Calculated properties

compound  space group  system  functional  remark  substitution energy [eV]
monoclinic GaAlNAs  Cm  tin incorporated on the gallium sublattice (next to 3 N), sublattice concentration 1/9  GGA-PBEsol  -  1.10
Nb4Mo5  I4/mmm  Zr substituting for Nb, 1 in 12  GGA-PBEsol  -  0.35
Ta7WC4  Pm  Mo substituting for Ta (site 5 of 7), 1 in 14  r2SCAN meta-GGA  -  0.96
monoclinic iron cobalt boride Fe5Co3B4  Cm  nickel incorporated on the iron sublattice (site 4 of 5), sublattice concentration 1/15  r2SCAN meta-GGA  -  -0.04
monoclinic magnesium carbide Mg2C3  C2/m  silicon incorporated on the carbon sublattice (5-fold site), sublattice concentration 1/36  r2SCAN+rVV10  -  2.53
211 MAX phase Ti2AlC  -  antimony incorporated on the titanium sublattice, sublattice concentration 1/16  PET-OMat-S (machine-learned potential)  -  4.42
monoclinic Ti-Ru-Ir-Co compound TiRu2IrCo4  C2/m  rhodium incorporated on the cobalt sublattice (site 1 of 3), sublattice concentration 1/16  HSE06 hybrid DFT  doubtful: it includes the strain energy of another functional's geometry  -1.21
tetragonal Sc-Pd-Ni compound Sc3PdNi2  P4/mmm  cobalt incorporated on the nickel sublattice, sublattice concentration 1/8  MACE-MPA-0 (machine-learned potential)  -  0.27
MgO2  Pa-3  Zr substituting for Mg, 1 in 8  revTPSS  doubtful: it includes the strain energy of another functional's geometry  -2.17
In3Ga2P4As  Cm  Sn substituting for Ga (site 2 of 2), 1 in 6  DFT-LDA  doubtful: it includes the strain energy of another functional's geometry  1.16
orthorhombic Ta-W-Ir compound Ta4W3Ir  Pmmm  zirconium incorporated on the tantalum sublattice (next to 2 Ir and 6 W), sublattice concentration 1/16  HSE06 hybrid DFT  -  0.61
Pd2InO4  C2/c  Ga substituting for In, 1 in 4  GGA-PBEsol  -  0.07
FeAl6Ge2  P31m  Pb substituting for Ge, 1 in 12  r2SCAN meta-GGA  -  0.94
tetragonal yttrium silver silicide YAg2Si2  I4/mmm  calcium incorporated on the yttrium sublattice, sublattice concentration 1/5  MS1  doubtful: it includes the strain energy of another functional's geometry  0.70
Sn7Ge6Si3  Pm  Pb substituting for Sn (site 1 of 7), 1 in 14  GGA-PBEsol  -  0.60
tetragonal Y-Sc-Rh compound YSc2Rh3  P4/mmm  gold incorporated on the rhodium sublattice (13-fold site), sublattice concentration 1/12  rMS-RPBEl  doubtful: it includes the strain energy of another functional's geometry  0.23